First-principles data

KPb3SnV3O12 (space group P-3) by r²SCAN → volume of the conventional unit cell (Z = 2) 662.4 Å³
Cr3Pd3C (space group I-42d) by PBE → volume of the conventional unit cell 734.7 Å³, number of atoms in the cell 56
CuZnO2 (space group P3m1) by r²SCAN → volume of the conventional unit cell (4 atoms) 46.16 Å³
MnAl (space group Pmma) by r²SCAN → volume of the conventional unit cell (4 atoms) 56.24 Å³
Zr4AuAg (space group P4/mmm) by PBEsol → volume of the conventional unit cell 123.2 Å³, number of atoms in the cell 6
SrZnGeS4 (space group I-4) by r²SCAN → volume of the conventional unit cell (14 atoms) 335.1 Å³
Na3LiSe4 (space group Amm2) by HSE12s → volume of the conventional unit cell 471.7 Å³, number of formula units Z 2
ScB4 (space group P4/mbm) by r²SCAN → volume of the conventional unit cell 187.6 Å³, number of atoms in the cell 20